compound	space group	theory	remark	result
Ge3NbO8	Cmmm	r2SCAN	-	unit-cell volume (24 atoms) 229.5 Å³; volume per atom 9.560 Å³
VNb2N3	Immm	MACE-MPA-0 (machine-learned potential)	-	unit-cell volume (12 atoms) 123.0 Å³
CaBi₂O₄	Fdd2, #43	MACE-MPA-0 (machine-learned potential)	-	unit-cell volume (Z = 8) 946.8 Å³
NaCaBO₃	C2/c, #15	r2SCAN	-	unit-cell volume (24 atoms) 292.9 Å³
SrSi6	Cmcm	PW91	-	unit-cell volume 551.0 Å³; number of formula units Z 4
CdF₂	Pnma, #62	PBEsol+D3(BJ)	-	unit-cell volume (12 atoms) 142.0 Å³; volume per atom 11.83 Å³
La₂O₂Se	I4/mmm, #139	PBE	-	unit-cell volume (Z = 2) 209.1 Å³; volume per atom 20.91 Å³
Pb3Te2Br2	C2/m	r2SCAN	-	unit-cell volume 535.9 Å³; number of formula units Z 2; volume per atom 38.28 Å³
SiO₂	C2/c, #15	BKS (force field)	doubtful: it relaxed to a cell whose proportions differ from the given one's by over 8%	unit-cell volume 317.3 Å³; number of atoms in the cell 24; volume per atom 13.22 Å³
Sn₃Ge₃N₈	R3, #146	vdW-DF-C09	-	unit-cell volume (hexagonal axes) 548.6 Å³; number of formula units Z 3; volume per atom 13.06 Å³
SrAl₂SnO₆	Imm2, #44	rigid-ion Morse (force field)	-	unit-cell volume 210.9 Å³; number of formula units Z 2; volume per atom 10.55 Å³
CoPd	P-6m2, #187	PBEsol	-	unit-cell volume 25.51 Å³; number of formula units Z 1; volume per atom 12.75 Å³